When Ca2Cu(PO4)2 in No. 2 is calculated with r²SCAN and HSE06, the clamped-ion dielectric permittivity ε(∞) is 2.69, the lattice contribution to the permittivity ε_latt is 3.97, the real part of the refractive index is 1.64, the birefringence is 0.085, the reflectance in the transparent region below the gap is 0.059 and the electronic part of the polarisability (α_el) is 14.5 Å³ per formula unit. When Mg2(BO3)F in No. 62 is calculated with r²SCAN, the clamped-ion dielectric permittivity ε(∞) is 2.53, the lattice contribution to the permittivity ε_latt is 4.63, the real part of the refractive index is 1.59, the birefringence is 0.057, the reflectance in the transparent region below the gap is 0.052 and the electronic part of the polarisability (α_el) is 5.48 Å³ per formula unit.